formula	space group	experiment	functional	result
Ba2MoN2	P-1	-	r2SCAN+rVV10	density 5.60 g/cm³; energy above competing phases 108 meV/atom; cohesive energy 4.81 eV/atom; states at Fermi level 0.07 per eV per atom
LiH	Fm-3m	density 0.8 g/cm³ (rock-salt), cohesive energy 467.56 kJ/mol (298.15 K, atomisation enthalpy at 298 K)	r2SCAN	density 0.82 g/cm³; energy above competing phases -126 meV/atom; cohesive energy 2.42 eV/atom
SnNb$_{2}$O$_{5}$F	Pmm2	-	r2SCAN	density 5.19 g/cm³; energy above competing phases 177 meV/atom; cohesive energy 5.96 eV/atom; states at Fermi level 0.22 per eV per atom
Ag$_{6}$GeO$_{4}$(SO$_{4}$)	I4$_{1}$/amd	-	r2SCAN+rVV10	density 6.69 g/cm³; cohesive energy 3.94 eV/atom; states at Fermi level 0.024 per eV per atom
PtVB5P6O26	P2	-	r2SCAN	density 3.35 g/cm³; energy above competing phases 49 meV/atom; cohesive energy 5.80 eV/atom
hexagonal TaB$_{2}$	-	density 12.5 g/cm³	PBEsol	density 12.42 g/cm³; energy above competing phases 33 meV/atom; states at Fermi level 0.32 per eV per atom
Ca$_{3}$WO$_{6}$	R-3	-	r2SCAN	density 4.79 g/cm³; energy above competing phases -54 meV/atom; cohesive energy 6.19 eV/atom
Nb$_{3}$Sb	Pm-3n	density 8.83 g/cm³ (β-W), a = 5.262 Å (A15)	r2SCAN	density 9.033 g/cm³; mean distance to the nearest neighbour 2.718 Å; lattice constant a 5.280 Å; mean distance from Sb to its 12 nearest neighbours 2.952 Å